Calculated properties

AgMg₂GaS₄ (space group I-42m) was studied in r²SCAN, where its largest component of the Pockels tensor equals 1.28 pm/V, its max. electro-optic FOM (n³r) equals 13.6 pm/V and its maximum electro-optic figure of merit n³r/ε (ε along the field) equals 1.87 pm/V.
Within r²SCAN, KBa₂P₅O₁₅ (space group Pc) is found to have a largest component of the Pockels tensor of 1.08 pm/V, a max. electro-optic FOM (n³r) of 4.22 pm/V and a maximum electro-optic figure of merit n³r/ε (ε along the field) of 0.57 pm/V.
InPSeS₃ (space group P1) was studied in r2SCAN and r2SCAN+rVV10, where its largest component of the Pockels tensor equals 8.79 pm/V, its max. electro-optic FOM (n³r) equals 124 pm/V and its maximum electro-optic figure of merit n³r/ε (ε along the field) equals 13.9 pm/V.
Within r2SCAN and r2SCAN+rVV10, ZnN₂H₄Te (space group P2₁) is found to have a largest component of the Pockels tensor of 1.64 pm/V, a max. electro-optic FOM (n³r) of 19.3 pm/V and a maximum electro-optic figure of merit n³r/ε (ε along the field) of 2.89 pm/V.
AgTaP₂O₆(P₂O₇) (space group P2₁2₁2₁) was studied in r²SCAN, where its largest component of the Pockels tensor equals 1.21 pm/V, its max. electro-optic FOM (n³r) equals 6.30 pm/V and its maximum electro-optic figure of merit n³r/ε (ε along the field) equals 0.76 pm/V.
Within r²SCAN, CaZn3F8 (space group Cm) is found to have a largest component of the Pockels tensor of 2.46 pm/V, a max. electro-optic FOM (n³r) of 8.23 pm/V and a maximum electro-optic figure of merit n³r/ε (ε along the field) of 0.89 pm/V.
Within r²SCAN, Mg₂ScNbO₆ (space group R3) is found to have a largest component of the Pockels tensor of 13.3 pm/V, a max. electro-optic FOM (n³r) of 110 pm/V and a maximum electro-optic figure of merit n³r/ε (ε along the field) of 5.64 pm/V.